Simulation summary

Crystal  Symmetry  Case  Functional  Result
Sr₆Ca₆SnSi₅  P6̄  -1.5% isotropic strain within the (0001) plane  r²SCAN  a 8.027 Å; lattice parameter c 9.849 Å; density 3.098 g cm⁻³; mean distance to the closest neighbouring atom 3.152 Å; shortest Sn–X distance (X in the first shell) 3.152 Å; longest Sn–neighbour distance in the first coordination sphere 3.480 Å
IrPd₂Ge₄  P1̄  uniaxial [001] strain of -1%  r²SCAN  a 3.339 Å; lattice parameter b 6.287 Å; lattice parameter c 6.385 Å; density 9.874 g cm⁻³; mean distance to the closest neighbouring atom 2.500 Å; shortest Ge–X distance (X in the first shell) 2.490 Å